Simulation summary

[r²SCAN] monoclinic LiEuBO3 (C2/m, no. 12): quadrupole coupling size (B) = 2.47 MHz, highest NQR line (B) = 1.24 MHz
[r²SCAN] cubic Mg3MnIr2 (Fd-3m, no. 227): quadrupole coupling size (Mn) = 24.0 MHz, highest NQR line (Mn) = 7.21 MHz
[r2SCAN+U+rVV10] tetragonal BaMnCl4 (I41/amd, no. 141): quadrupole coupling size (Mn) = 20.8 MHz, highest NQR line (Mn) = 6.23 MHz, field gradient Vzz (Cl) = 6.51 ×10²¹ V/m², field gradient's asymmetry (Cl) = 0.48, quadrupole coupling size (Cl) = 12.9 MHz, highest NQR line (Cl) = 6.68 MHz
[r²SCAN] tetragonal MgZr2Nb (P4/mmm, no. 123): quadrupole coupling size (Zr) = 17.7 MHz, highest NQR line (Zr) = 5.30 MHz, field gradient Vzz (Nb) = 7.18 ×10²¹ V/m², field gradient's asymmetry (Nb) = 0.00, quadrupole coupling size (Nb) = 55.5 MHz, highest NQR line (Nb) = 9.25 MHz
[r²SCAN] rhombohedral Na3Cr3USe8 (R-3m, no. 166): quadrupole coupling size (Cr) = 5.03 MHz, highest NQR line (Cr) = 2.62 MHz
[r²SCAN] monoclinic La2RuZn6 (C2/m, no. 12): quadrupole coupling size (Ru) = 62.1 MHz, highest NQR line (Ru) = 18.6 MHz
[r²SCAN] VCr2Ge (Ama2): quadrupole coupling size (Ge) = 7.46 MHz, highest NQR line (Ge) = 1.24 MHz
[r²SCAN] BaMgAgAl (R3m): quadrupole coupling size (Mg) = 14.0 MHz, highest NQR line (Mg) = 4.19 MHz, field gradient Vzz (Ag) = 13.6 ×10²¹ V/m², field gradient's asymmetry (Ag) = 0.00, field gradient Vzz (Al) = 0.77 ×10²¹ V/m², field gradient's asymmetry (Al) = 0.00